First-principles data

- orthorhombic Ir2La2MgLiSi4 (#21): r²SCAN+rVV10 DOS within ~0.2 eV of EF 0.561 states/eV per atom
- orthorhombic Sn4N (#65): SCAN+rVV10 DOS within ~0.2 eV of EF 0.445 states/eV per atom
- rhombohedral AgPt (#166), (0001) biaxial strain, ε∥ = +1%, ε⊥ = 0: DFT (PBEsol) DOS within ~0.2 eV of EF 0.759 states/eV per atom, mean carrier speed at the Fermi energy 4.780 10⁵ m/s, E_strained − E_unstrained 4.398 meV/atom, average in-plane stress (tensile positive) 4.362 GPa
- tetragonal Ga2Ir3V (#123), P = 5 GPa: hybrid DFT (HSE06) DOS within ~0.2 eV of EF 0.310 states/eV per atom, GH 117.1 GPa, Young's modulus E in the Hill approximation 310.2 GPa, c12 175.1 GPa, c13 239.9 GPa, c33 367.3 GPa
- cubic PbCo2Fe (#225), same cell size and shape as FeCo2Ga: vdW-DF2 DOS within ~0.2 eV of EF 1.491 states/eV per atom, mean carrier speed at the Fermi energy 1.778 10⁵ m/s, DOS spin polarization near EF -75.67 %, maximum atom-resolved spin moment 2.690 μB
- rhombohedral SnNiLa2 (#160): DFT-LDA DOS within ~0.2 eV of EF 0.457 states/eV per atom, mean carrier speed at the Fermi energy 3.637 10⁵ m/s
- trigonal MoW2Ta3(11-20) surface (#156), 9.1 Å thin film: hybrid DFT (HSE06) (remark: doubtful) DOS within ~0.2 eV of EF 0.629 states/eV per atom
- Sn2ZnPdSr, thin film exposing the (100) face, thickness: approx. 9 Å, indexing: ordered cell: HSE12s+SOC (remark: doubtful) DOS within ~0.2 eV of EF 0.459 states/eV per atom
- tetragonal Y4CNO2 (#139): DFT (r2SCAN) DOS within ~0.2 eV of EF 0.175 states/eV per atom
- Sc6SiSe5, thin film exposing the (010) face, film thickness ~12 Å, {110}-oriented with respect to the parent cubic axes, Fe in place of the outermost Sc: MS-PBEl DOS within ~0.2 eV of EF 0.204 states/eV per atom, DOS spin polarization near EF -68.50 %, maximum atom-resolved spin moment 2.837 μB
- monoclinic GaNi4Nb (#12), (010) biaxial strain, ε∥ = +2%, ε⊥ = 0: hybrid DFT (HSE06) (remark: doubtful: it relaxed to a cell whose proportions differ from the given one's by over 8%) DOS within ~0.2 eV of EF 0.454 states/eV per atom, E_strained − E_unstrained 11.40 meV/atom, average in-plane stress (tensile positive) 7.123 GPa
- orthorhombic NbHfSi (#46): OFR2 DOS within ~0.2 eV of EF 0.573 states/eV per atom